DFT results

Ir₃Ge₇ (space group Im3̄m, No. 229), holes in the valence band
functional: r2SCAN with spin–orbit coupling
remark: The undoped crystal's own electrons and holes change the coefficient by 10 μV/K or more up to 10²¹ per cm³ at 300 K, up to 10²¹ at 600 K and up to 10²¹ at 900 K, and the second set's often at heavier doping and lower temperature too. Those values hang on the overlap, and on giving electrons and holes the same relaxation time. HSE06 gives these bands no gap
S (300 K, doping 1e+18 cm⁻³): 38 μV/K
S (300 K, doping 1e+19 cm⁻³): 38 μV/K
S (300 K, doping 1e+20 cm⁻³): 38 μV/K
S (300 K, doping 1e+21 cm⁻³): 23 μV/K

Rb₃BAs₂ (space group C2/c, No. 15), conduction-band electrons
functional: r2SCAN with spin–orbit coupling
S (300 K, doping 1e+18 cm⁻³): -474 μV/K
S (300 K, doping 1e+19 cm⁻³): -287 μV/K
S (300 K, doping 1e+20 cm⁻³): -145 μV/K
S (300 K, doping 1e+21 cm⁻³): -43 μV/K

MgZnSeS (space group P3m1), holes
functional: HSE06 with spin–orbit coupling
S (300 K, doping 1e+18 cm⁻³): 501 μV/K
S (300 K, doping 1e+19 cm⁻³): 307 μV/K
S (300 K, doping 1e+20 cm⁻³): 144 μV/K
S (300 K, doping 1e+21 cm⁻³): 57 μV/K

Ba2SrMoO6 (space group I4/m), holes
functional: r2SCAN with spin–orbit coupling
remark: The holes are so heavy that they may hop rather than move in bands, which the calculation assumes
S (300 K, doping 1e+18 cm⁻³): 795 μV/K
S (300 K, doping 1e+19 cm⁻³): 597 μV/K
S (300 K, doping 1e+20 cm⁻³): 399 μV/K
S (300 K, doping 1e+21 cm⁻³): 200 μV/K

TaLaBa₂O₆ (space group P2₁/c, No. 14), holes in the valence band
functional: r2SCAN with spin–orbit coupling
S (300 K, doping 1e+18 cm⁻³): 753 μV/K
S (300 K, doping 1e+19 cm⁻³): 555 μV/K
S (300 K, doping 1e+20 cm⁻³): 358 μV/K
S (300 K, doping 1e+21 cm⁻³): 168 μV/K

gypsum (CaSO₄·2H₂O), conduction-band electrons
functional: r2SCAN with spin–orbit coupling
S (300 K, doping 1e+18 cm⁻³): -415 μV/K
S (300 K, doping 1e+19 cm⁻³): -224 μV/K
S (300 K, doping 1e+20 cm⁻³): -74 μV/K

MgZn2-type Al₂Hf, holes in the valence band
functional: r2SCAN with spin–orbit coupling
remark: The undoped crystal's own electrons and holes change the coefficient by 10 μV/K or more up to 10²¹ per cm³ at 300 K, up to 10²¹ at 600 K and up to 10²¹ at 900 K, and the second set's often at heavier doping and lower temperature too. Those values, of which some even have their sign reversed, hang on the overlap, and on giving electrons and holes the same relaxation time. HSE06 gives these bands no gap
S (300 K, doping 1e+18 cm⁻³): -11 μV/K
S (300 K, doping 1e+19 cm⁻³): -11 μV/K
S (300 K, doping 1e+20 cm⁻³): -7 μV/K
S (300 K, doping 1e+21 cm⁻³): 38 μV/K

stannite ZnCu₂SiS₄ (space group I4̄2m, No. 121), conduction-band electrons
functional: r2SCAN with spin–orbit coupling
S (300 K, doping 1e+18 cm⁻³): -316 μV/K
S (300 K, doping 1e+19 cm⁻³): -138 μV/K
S (300 K, doping 1e+20 cm⁻³): -44 μV/K